Simulation summary

Within r²SCAN + SOC, ordered BaTe₀.₅Se₂.₅ [Cm] (remark: The undoped crystal's own electrons and holes change the coefficient by 10 μV/K or more up to 10¹⁸ per cm³ at 600 K and up to 10¹⁹ at 900 K, and the second set's often at heavier doping and lower temperature too. Those values, of which some even have their sign reversed, hang on the gap, and on giving electrons and holes the same relaxation time. r2SCAN usually makes a gap too narrow. HSE06 gives these bands a gap of 0.99 eV) is found to have an intrinsic S at 600 K of -61 uV/K and an intrinsic S at 900 K of -114 uV/K.
Within r²SCAN + SOC, chalcopyrite BeSiAs₂ is found to have an intrinsic Seebeck coefficient along the a axis at 600 K of -38 uV/K, an intrinsic Seebeck coefficient along the a axis at 900 K of -35 uV/K, a c-axis Seebeck coefficient α_c (undoped, T = 600 K) of -113 uV/K and a c-axis Seebeck coefficient α_c (undoped, T = 900 K) of -30 uV/K.
Within HSE06 + SOC, Ba3SrGe2 [Ibam] is found to have a c-axis Seebeck coefficient α_c (undoped, T = 300 K) of -214 uV/K, a c-axis Seebeck coefficient α_c (undoped, T = 600 K) of -113 uV/K and a c-axis Seebeck coefficient α_c (undoped, T = 900 K) of -65 uV/K.
Within HSE06 + SOC, BaAg2SiSeS3 [P1] is found to have an intrinsic S at 900 K of -234 uV/K.
Within HSE06 + SOC, cubic antiperovskite Ca3GeO [Pm-3m] is found to have an intrinsic S at 300 K of -9 uV/K, an intrinsic S at 600 K of 14 uV/K and an intrinsic S at 900 K of 31 uV/K.
Al₃BC [P6₃/mmc] was studied in r²SCAN + SOC (remark: The undoped crystal's own electrons and holes change the coefficient by 10 μV/K or more up to 10¹⁸ per cm³ at 600 K and up to 10¹⁹ at 900 K, and the second set's often at heavier doping and lower temperature too. Those values hang on the gap, and on giving electrons and holes the same relaxation time. r2SCAN usually makes a gap too narrow. HSE06 gives these bands a gap of 0.99 eV), where its intrinsic S at 600 K equals -222 uV/K and its intrinsic S at 900 K equals -155 uV/K.
Rb2TeSe2 [Cmc21] was studied in r²SCAN + SOC (remark: The undoped crystal's own electrons and holes change the coefficient by 10 μV/K or more up to 10¹⁹ per cm³ at 900 K, and the second set's often at heavier doping and lower temperature too. Those values hang on the gap, and on giving electrons and holes the same relaxation time. r2SCAN usually makes a gap too narrow. HSE06 gives these bands a gap of 1.41 eV), where its intrinsic Seebeck coefficient along the a axis at 600 K equals -676 uV/K, its intrinsic Seebeck coefficient along the a axis at 900 K equals -495 uV/K, its Seebeck tensor component S_bb at 600 K without doping equals 884 uV/K, its Seebeck tensor component S_bb at 900 K without doping equals 634 uV/K, its c-axis Seebeck coefficient α_c (undoped, T = 600 K) equals -446 uV/K and its c-axis Seebeck coefficient α_c (undoped, T = 900 K) equals -357 uV/K.
Within r²SCAN + SOC, zirconium pentatelluride [Cmcm] (remark: The undoped crystal's own electrons and holes change the coefficient by 10 μV/K or more up to 10¹⁹ per cm³ at 300 K, up to 10²⁰ at 600 K and up to 10²⁰ at 900 K, and the second set's often at heavier doping and lower temperature too. Those values, of which some even have their sign reversed, hang on the gap, and on giving electrons and holes the same relaxation time. r2SCAN usually makes a gap too narrow. HSE06 gives these bands a gap of 0.07 eV) is found to have an intrinsic S at 300 K of -64 uV/K and an intrinsic S at 600 K of -53 uV/K.